Calculated properties

r²SCAN predicts that FeRb$_{3}$S$_{3}$ in Cmce has an elongation of the Wulff polyhedron of 1.52, a Wulff shape flatness of 1.043, a Wulff area ratio A$_{hkl}$/A$_{total}$ for the dominant form of 35 %, an area-averaged γ of the equilibrium crystal shape (ECS) of 0.22 J/m², a ΔE$_{f}$ (5 nm particle) of -1.125 eV/atom and an equilibrium crystal shape (ECS) sphericity Ψ of 0.85.

r²SCAN gives C14 Fe$_{2}$W an elongation of the Wulff polyhedron of 1, a Wulff shape flatness of 1, a Wulff area ratio A$_{hkl}$/A$_{total}$ for the dominant form of 27 %, an area-averaged γ of the equilibrium crystal shape (ECS) of 2.91 J/m², a ΔE$_{f}$ (5 nm particle) of 0.419 eV/atom and an equilibrium crystal shape (ECS) sphericity Ψ of 0.98.

r²SCAN+rVV10 gives ordered HgTe$_{0.8}$Se$_{0.2}$ in R3m an elongation of the Wulff polyhedron of 1.04, a Wulff shape flatness of 1, a Wulff area ratio A$_{hkl}$/A$_{total}$ for the dominant form of 51 %, an area-averaged γ of the equilibrium crystal shape (ECS) of 0.26 J/m², a ΔE$_{f}$ (5 nm particle) of -0.094 eV/atom and an equilibrium crystal shape (ECS) sphericity Ψ of 0.90.

r²SCAN predicts that LaHfSbO6 in P312 has an elongation of the Wulff polyhedron of 1, a Wulff shape flatness of 1.13, an area-averaged γ of the equilibrium crystal shape (ECS) of 1.09 J/m², a ΔE$_{f}$ (5 nm particle) of -2.832 eV/atom and an equilibrium crystal shape (ECS) sphericity Ψ of 0.91.

r²SCAN+rVV10 gives Ta$_{3}$Te$_{4}$Se$_{2}$ in C2/m an elongation of the Wulff polyhedron of 1.02, a Wulff shape flatness of 2.64, a Wulff area ratio A$_{hkl}$/A$_{total}$ for the dominant form of 48 %, an area-averaged γ of the equilibrium crystal shape (ECS) of 0.37 J/m², a ΔE$_{f}$ (5 nm particle) of -0.498 eV/atom and an equilibrium crystal shape (ECS) sphericity Ψ of 0.78.